Calculated properties

According to r2SCAN+rVV10, a (111)-oriented vacancy-ordered double perovskite cesium hafnium iodide surface (top layer CsI3, then Hf, from the bulk band edges) has a surface IP of 5.8 eV. At the r²SCAN level, a (001)-oriented FeGa2Se4 surface in I-4 (top layer a half layer of Ga, then 2 Se, from the bulk band edges) shows a surface IP of 5.2 eV. At the HSE06 level, the (100) surface of Ba2MgBiSb in Cmc21 (ending in Ba2MgBiSb over Ba2MgBiSb, from the bulk band edges) shows a surface IP of 3.9 eV. At the r²SCAN level, a (001)-oriented scheelite-type yttrium orthovanadate surface in I4_1/a shows a surface IP of 7.6 eV. At the r²SCAN level, a (112)-oriented Cu2MgSiSe2S2 surface in Fmm2 (top layer MgSiSeS, then Cu2SeS, from the bulk band edges) shows a surface IP of 5.3 eV. At the HSE06 level, a (110)-oriented aluminum chloride surface in C2/m (top layer Cl, then Cl and Al, from the bulk band edges) shows a surface IP of 9.6 eV. At the HSE06 level, the (001) surface of MgZn7O8 in Cm (ending in Zn2O2 over MgZnO2, from the bulk band edges) shows a surface IP of 7.1 eV. According to r2SCAN+rVV10, a (001)-oriented Ag2Ti2P2S11 surface in Pnma (top layer 3 S, then 2 Ti, from the bulk band edges) has a surface IP of 5.7 eV. According to r2SCAN+rVV10, the (010) surface of Ca2MgSb2 in Cmc21 (ending in Ca over Sb, from the bulk band edges) has a surface IP of 2.9 eV. At the r²SCAN level, the (010) surface of LiTaO3 in Pnma (ending in half a plane of Li over O, from the bulk band edges) shows a surface IP of 5.5 eV. At the r²SCAN level, a (001)-oriented Ca4(CN2)N2 surface in Pnma (top layer Ca, then N, from the bulk band edges) shows a surface IP of 2.0 eV. According to HSEsol, a free-standing 2D crystal of HgNO3I in Pnma (2-layer) has a surface IP of 7.7 eV.